At the r²SCAN level, SrCu2TiS4 (strontium copper titanium sulfide) (I222) shows a Cu NQCC (absolute value) of 42.4 MHz, a highest nuclear quadrupole resonance frequency of copper of 21.2 MHz, an electric field gradient Vzz at Ti of 1.57 ×10²¹ V/m², a ηQ(Ti) of 0.12, a Ti NQCC (absolute value) of 9.39 MHz and a highest nuclear quadrupole resonance frequency of titanium of 2.01 MHz.